crystal & symmetry & system & method & remark & result \\
\hline
Bi$_{2}$Cu$_{2}$O$_{2}$TeSe & P4mm, #99 & electrons & HSE06 + SOC & - & 900 K Seebeck coefficient when doped to 1e+18 carriers per cubic centimeter -24 μV K⁻¹; 900 K Seebeck coefficient when doped to 1e+19 carriers per cubic centimeter -65 μV K⁻¹; 900 K Seebeck coefficient when doped to 1e+20 carriers per cubic centimeter -152 μV K⁻¹ \\
Mn$_{3}$Rh (111) & Pm-3m, #221 & 4.1 Å thick film & HSE06 hybrid DFT & doubtful: it includes the strain energy of another functional's geometry & surface energy γ 2.46 J/m² \\
Cd$_{4}$SeS$_{3}$ & R3m, #160 & S$_{Cd}$, Wyckoff position 3a (0, 0, 0.5) & r2SCAN+rVV10 with HSE06 band edges & further charges may be stable & full width at half maximum of the emission band at room temperature for electron capture at charge +1 0.40 eV \\
MgZn$_{2}$O$_{3}$ & Imm2, #44 & Cr$_{Mg}$, at the allowed chemical potentials that minimize its formation energy & r2SCAN with HSE06 band edges & further charges may be stable & defect formation energy at mid-gap 0.12 eV \\